DFT results

We ran DFT (PBEsol) on Mo5IrAl2 (P-4m2) and found that its unit cell volume (8 atoms) is 118.4 Å³ and its volume per atom is 14.80 Å³.
We ran DFT (r2SCAN) on Sn3SeTe2 (P-3m1) and found that its unit cell volume is 183.3 Å³ and its number of formula units Z is 1.
When Ni6ZnAl (Fm-3m) is calculated with DFT (r2SCAN), the unit cell volume is 352.0 Å³, the number of formula units Z is 4 and the volume per atom is 11.00 Å³.
We ran SevenNet-0 (machine-learned potential) on Ni3RhAg2Cu6 (I4mm) and found that its unit cell volume is 308.4 Å³ and its number of atoms in the cell is 24.